La3Cu2Au3 (space group Cmcm) by r²SCAN → states at the Fermi level per eV per atom of its element (La 5d) 1.14, states at the Fermi level per eV per atom of its element (La 4f) 0.13, states at the Fermi level per eV per atom of its element (Cu 3d) 0.074, states at the Fermi level per eV per atom of its element (Au 5d) 0.062
MgZr2Au6 (space group C2/m) by r²SCAN → states at the Fermi level per eV per atom of its element (Zr 4d) 0.87, states at the Fermi level per eV per atom of its element (Au 5d) 0.058
Sr6Ag2Al (space group Fmmm) by r²SCAN → states at the Fermi level per eV per atom of its element (Sr 4d) 0.69, states at the Fermi level per eV per atom of its element (Ag 4d) 0.028, states at the Fermi level per eV per atom of its element (Al 3p) 0.67
TmNiP (space group P63/mmc) by r²SCAN → states at the Fermi level per eV per atom of its element (Tm 5d) 0.55, states at the Fermi level per eV per atom of its element (Ni 3d) 0.33, states at the Fermi level per eV per atom of its element (P 3p) 0.16
Mn2TiSe4 (space group Cm) by r²SCAN → states at the Fermi level per eV per atom of its element (Mn 3d) 0.068, states at the Fermi level per eV per atom of its element (Ti 3d) 0.27, states at the Fermi level per eV per atom of its element (Se 4p) 0.069
ordered Mg0.5Zn0.5Ag3 (space group P-6m2) by r²SCAN → states at the Fermi level per eV per atom of its element (Ag 4d) 0.031, states at the Fermi level per eV per atom of its element (Zn 3d) 0.004
Y2Sc6Zr (space group P-62m) by r²SCAN → states at the Fermi level per eV per atom of its element (Y 4d) 1.18, states at the Fermi level per eV per atom of its element (Sc 3d) 1.00, states at the Fermi level per eV per atom of its element (Zr 4d) 0.93
CoCu2Al7 (space group P4/mnc) by r²SCAN → states at the Fermi level per eV per atom of its element (Co 3d) 0.38, states at the Fermi level per eV per atom of its element (Cu 3d) 0.071, states at the Fermi level per eV per atom of its element (Al 3p) 0.20
Ni8Si2B (space group C2/m) by r²SCAN → states at the Fermi level per eV per atom of its element (Ni 3d) 0.64, states at the Fermi level per eV per atom of its element (Si 3p) 0.24, states at the Fermi level per eV per atom of its element (B 2p) 0.24
Y6C3Te2 (space group C2/m) by r²SCAN → states at the Fermi level per eV per atom of its element (Y 4d) 0.48, states at the Fermi level per eV per atom of its element (C 2p) 0.037, states at the Fermi level per eV per atom of its element (Te 5s) 0.002, states at the Fermi level per eV per atom of its element (Te 5p) 0.039
La2IrSi2 (space group C2/m) by r²SCAN → states at the Fermi level per eV per atom of its element (La 5d) 0.87, states at the Fermi level per eV per atom of its element (La 4f) 0.090, states at the Fermi level per eV per atom of its element (Ir 5d) 0.51, states at the Fermi level per eV per atom of its element (Si 3p) 0.47
SrAu3Ga5 (space group Cmcm) by r²SCAN → states at the Fermi level per eV per atom of its element (Sr 4d) 0.30, states at the Fermi level per eV per atom of its element (Au 5d) 0.074, states at the Fermi level per eV per atom of its element (Ga 4s) 0.058, states at the Fermi level per eV per atom of its element (Ga 4p) 0.25
Ta5Ga2Al (space group I4/mcm) by r²SCAN → states at the Fermi level per eV per atom of its element (Ta 5d) 0.68, states at the Fermi level per eV per atom of its element (Ga 4s) 0.019, states at the Fermi level per eV per atom of its element (Ga 4p) 0.11, states at the Fermi level per eV per atom of its element (Al 3p) 0.12
Ca2RhGa3 (space group P63/mmc) by r²SCAN → states at the Fermi level per eV per atom of its element (Ca 3d) 0.28, states at the Fermi level per eV per atom of its element (Rh 4d) 0.39, states at the Fermi level per eV per atom of its element (Ga 4s) 0.033, states at the Fermi level per eV per atom of its element (Ga 4p) 0.40
La10Si8N3 (space group P-62m) by r²SCAN → states at the Fermi level per eV per atom of its element (La 5d) 0.33, states at the Fermi level per eV per atom of its element (La 4f) 0.060, states at the Fermi level per eV per atom of its element (Si 3p) 0.18, states at the Fermi level per eV per atom of its element (N 2p) 0.050
Ca4YTe5 (space group I4/mmm) by r2SCAN+rVV10 → states at the Fermi level per eV per atom of its element (Ca 3d) 0.14, states at the Fermi level per eV per atom of its element (Y 4d) 1.02, states at the Fermi level per eV per atom of its element (Te 5s) 0.001, states at the Fermi level per eV per atom of its element (Te 5p) 0.027
Sc4Ir7Ga6 (space group Im-3m) by r²SCAN → states at the Fermi level per eV per atom of its element (Sc 3d) 0.32, states at the Fermi level per eV per atom of its element (Ir 5d) 0.30, states at the Fermi level per eV per atom of its element (Ga 4s) 0.032, states at the Fermi level per eV per atom of its element (Ga 4p) 0.33
TaW3 (space group Cmmm) by r²SCAN → states at the Fermi level per eV per atom of its element (Ta 5d) 0.33, states at the Fermi level per eV per atom of its element (W 5d) 0.27
Sc3Zr2Zn (space group P4/mmm) by r²SCAN → states at the Fermi level per eV per atom of its element (Sc 3d) 0.66, states at the Fermi level per eV per atom of its element (Zr 4d) 0.89, states at the Fermi level per eV per atom of its element (Zn 3d) 0.010
Ca4Mg3Ag (space group P4/mmm) by r²SCAN → states at the Fermi level per eV per atom of its element (Ca 3d) 0.84, states at the Fermi level per eV per atom of its element (Ag 4d) 0.026
Sr3Au3Si (space group C2/m) by r²SCAN → states at the Fermi level per eV per atom of its element (Sr 4d) 0.45, states at the Fermi level per eV per atom of its element (Au 5d) 0.054, states at the Fermi level per eV per atom of its element (Si 3p) 0.49
ZrCoZnIn (space group F-43m) by r²SCAN → states at the Fermi level per eV per atom of its element (Zr 4d) 0.24, states at the Fermi level per eV per atom of its element (Co 3d) 0.55, states at the Fermi level per eV per atom of its element (Zn 3d) 0.007, states at the Fermi level per eV per atom of its element (In 5s) 0.005, states at the Fermi level per eV per atom of its element (In 5p) 0.087
Cr4SnTe8 (space group R-3m) by r2SCAN+rVV10 → states at the Fermi level per eV per atom of its element (Cr 3d) 0.23, states at the Fermi level per eV per atom of its element (Sn 5s) 0.17, states at the Fermi level per eV per atom of its element (Sn 5p) 0.12, states at the Fermi level per eV per atom of its element (Te 5s) 0.010, states at the Fermi level per eV per atom of its element (Te 5p) 0.41
SrZn2Ge2 (space group I4/mmm) by r²SCAN → states at the Fermi level per eV per atom of its element (Sr 4d) 0.14, states at the Fermi level per eV per atom of its element (Zn 3d) 0.008, states at the Fermi level per eV per atom of its element (Ge 4s) 0.029, states at the Fermi level per eV per atom of its element (Ge 4p) 0.18